Calculated properties

Compound & Space group & expt. & Method & net spin moment [Bohr magnetons per atom] \\
\hline
NaEu(SO4)2 & P21/m & - & r2SCAN & 0.5 \\
hcp nickel & No. 194 & Ni (fcc, Fm-3m): saturation moment per atom = 0.6 μB & HISS & 1.0 \\
Cu$_{3}$Ni$_{4}$Fe & No. 139 & - & r2SCAN & 0.6 \\
IrCoCrMo & No. 47 & - & r2SCAN & 0.2 \\